{"compound": "alpha-zinc pyrovanadate", "space_group": "#15", "system": "oxygen monovacancy, at (0.22, 0.42, 0.11), Wyckoff 8f", "method": "r2SCAN with HSE06 band edges", "remark": "further charges may be stable", "transition level above valence band (+2/+1) [eV]": 2.40, "transition level below conduction band (+2/+1) [eV]": 1.64}
{"compound": "GeSeS", "space_group": "P21/c", "system": "Se vacancy", "method": "DD-RSH-CAM", "remark": "further charges may be stable", "transition level above valence band (+2/0) [eV]": 0.87, "transition level below conduction band (+2/0) [eV]": 2.32, "transition level above valence band (0/-2) [eV]": 2.55, "transition level below conduction band (0/-2) [eV]": 0.65}
{"compound": "diamond cubic silicon", "system": "pair made of substitutional zinc and an interstitial fluorine atom", "method": "r2SCAN meta-GGA", "transition level above valence band (+1/0) [eV]": -0.10, "transition level above valence band (0/-1) [eV]": 0.24}
{"compound": "2H ε-gallium(II) selenide", "system": "fluorine on the selenium site, on the 2g position, fractional coordinates 0, 0, 0.35", "method": "DD-RSH-CAM", "transition level above valence band (+1/0) [eV]": 0.98, "transition level below conduction band (+1/0) [eV]": 1.23, "transition level above valence band (0/-1) [eV]": 1.13, "transition level below conduction band (0/-1) [eV]": 1.08}